DFT results

Q: What does r2SCAN+rVV10 and r2SCAN give for ZnGeSe2 [No. 156] (remark: signs depend on the cell's orientation)?
A: The piezoelectric matrix element e15 (stress-charge form) is 0.21 C/m2, the piezoelectric matrix element e22 (stress-charge form) is 0.41 C/m2, the piezoelectric matrix element e31 (stress-charge form) is 0.24 C/m2 and the piezoelectric matrix element e33 (stress-charge form) is 1.12 C/m2.

Q: What does r²SCAN give for silver sulfate [No. 121] (remark: signs depend on the cell's orientation)?
A: The piezoelectric matrix element e14 (stress-charge form) is 0.13 C/m2 and the piezoelectric matrix element e36 (stress-charge form) is -0.12 C/m2.

Task: estimate the r2SCAN+rVV10 and r2SCAN result for Cd4Se3S [No. 31] (remark: signs depend on the cell's orientation).
Answer: piezoelectric matrix element e15 (stress-charge form) 0.16 C/m2, piezoelectric matrix element e24 (stress-charge form) 0.17 C/m2, piezoelectric matrix element e31 (stress-charge form) 0.20 C/m2, piezoelectric matrix element e32 (stress-charge form) 0.21 C/m2 and piezoelectric matrix element e33 (stress-charge form) -0.36 C/m2

Task: estimate the r2SCAN+rVV10 and r2SCAN result for Mg2TeS [No. 122] (remark: signs depend on the cell's orientation).
Answer: piezoelectric matrix element e14 (stress-charge form) -0.25 C/m2 and piezoelectric matrix element e36 (stress-charge form) -0.22 C/m2

Task: estimate the r2SCAN and HSE06 result for MnGa2SeS3 [P1] (remark: signs depend on the cell's orientation).
Answer: piezoelectric matrix element e31 (stress-charge form) -0.01 C/m2, piezoelectric matrix element e32 (stress-charge form) 0.06 C/m2, piezoelectric matrix element e33 (stress-charge form) -0.01 C/m2, piezoelectric matrix element e34 (stress-charge form) 0.00 C/m2, piezoelectric matrix element e35 (stress-charge form) -0.03 C/m2 and piezoelectric matrix element e36 (stress-charge form) 0.17 C/m2

Q: What does r2SCAN+rVV10 and r2SCAN give for selenium monosulfide [No. 5] (remark: signs depend on the cell's orientation)?
A: The piezoelectric matrix element e14 (stress-charge form) is -0.17 C/m2, the piezoelectric matrix element e16 (stress-charge form) is -0.01 C/m2, the piezoelectric matrix element e21 (stress-charge form) is 0.04 C/m2, the piezoelectric matrix element e22 (stress-charge form) is -0.11 C/m2, the piezoelectric matrix element e23 (stress-charge form) is -0.10 C/m2 and the piezoelectric matrix element e25 (stress-charge form) is -0.13 C/m2.

Task: estimate the r²SCAN result for kurgantaite (SrCaB5O9Cl·H2O) (remark: signs depend on the cell's orientation).
Answer: piezoelectric matrix element e21 (stress-charge form) 1.61 C/m2, piezoelectric matrix element e22 (stress-charge form) -0.73 C/m2, piezoelectric matrix element e23 (stress-charge form) 0.71 C/m2, piezoelectric matrix element e24 (stress-charge form) 0.24 C/m2, piezoelectric matrix element e25 (stress-charge form) 0.10 C/m2 and piezoelectric matrix element e26 (stress-charge form) -0.15 C/m2

Q: What does r²SCAN give for ZrIrSb (zirconium iridium antimonide) [No. 216] (remark: signs depend on the cell's orientation)?
A: The piezoelectric matrix element e14 (stress-charge form) is -0.25 C/m2.

Task: estimate the r²SCAN result for NbSbO4 [No. 33] (remark: signs depend on the cell's orientation).
Answer: piezoelectric matrix element e15 (stress-charge form) 0.45 C/m2, piezoelectric matrix element e24 (stress-charge form) -1.62 C/m2, piezoelectric matrix element e31 (stress-charge form) -2.22 C/m2, piezoelectric matrix element e32 (stress-charge form) -6.91 C/m2 and piezoelectric matrix element e33 (stress-charge form) 1.87 C/m2

Q: What does r2SCAN+rVV10 and r2SCAN give for AsS2 [No. 4] (remark: signs depend on the cell's orientation)?
A: The piezoelectric matrix element e14 (stress-charge form) is 0.01 C/m2, the piezoelectric matrix element e16 (stress-charge form) is 0.00 C/m2, the piezoelectric matrix element e21 (stress-charge form) is 0.03 C/m2, the piezoelectric matrix element e22 (stress-charge form) is -0.10 C/m2, the piezoelectric matrix element e23 (stress-charge form) is -0.03 C/m2 and the piezoelectric matrix element e25 (stress-charge form) is -0.01 C/m2.

Q: What does r²SCAN give for Lu(CH3ON)2(HCO2)3 [No. 5] (remark: signs depend on the cell's orientation)?
A: The piezoelectric matrix element e14 (stress-charge form) is 0.06 C/m2, the piezoelectric matrix element e16 (stress-charge form) is 0.03 C/m2, the piezoelectric matrix element e21 (stress-charge form) is 0.14 C/m2, the piezoelectric matrix element e22 (stress-charge form) is 0.24 C/m2, the piezoelectric matrix element e23 (stress-charge form) is 0.06 C/m2 and the piezoelectric matrix element e25 (stress-charge form) is 0.11 C/m2.

Task: estimate the r²SCAN result for ullmannite-type BiIrS (remark: signs depend on the cell's orientation).
Answer: piezoelectric matrix element e14 (stress-charge form) -0.04 C/m2

Q: What does r2SCAN+rVV10 and r2SCAN give for BaAg2SiSe2S2 [C2] (remark: signs depend on the cell's orientation)?
A: The piezoelectric matrix element e14 (stress-charge form) is 0.04 C/m2, the piezoelectric matrix element e16 (stress-charge form) is -0.21 C/m2, the piezoelectric matrix element e21 (stress-charge form) is -0.24 C/m2, the piezoelectric matrix element e22 (stress-charge form) is -0.12 C/m2, the piezoelectric matrix element e23 (stress-charge form) is -0.14 C/m2 and the piezoelectric matrix element e25 (stress-charge form) is 0.02 C/m2.

Q: What does r2SCAN+U and HSE06 give for CaY3Ti4O12 (calcium yttrium titanium oxide) [No. 1] (remark: signs depend on the cell's orientation)?
A: The piezoelectric matrix element e11 (stress-charge form) is -0.17 C/m2, the piezoelectric matrix element e12 (stress-charge form) is -0.07 C/m2, the piezoelectric matrix element e13 (stress-charge form) is -0.22 C/m2, the piezoelectric matrix element e14 (stress-charge form) is 0.00 C/m2, the piezoelectric matrix element e15 (stress-charge form) is 0.01 C/m2 and the piezoelectric matrix element e16 (stress-charge form) is 0.06 C/m2.

Task: estimate the r²SCAN result for α-sodium thioantimonate (remark: signs depend on the cell's orientation).
Answer: piezoelectric matrix element e14 (stress-charge form) 0.40 C/m2 and piezoelectric matrix element e36 (stress-charge form) 0.21 C/m2

Task: estimate the r²SCAN result for YAgSe2 (yttrium silver selenide) [No. 19] (remark: signs depend on the cell's orientation).
Answer: piezoelectric matrix element e14 (stress-charge form) 0.04 C/m2, piezoelectric matrix element e25 (stress-charge form) -0.04 C/m2 and piezoelectric matrix element e36 (stress-charge form) -0.12 C/m2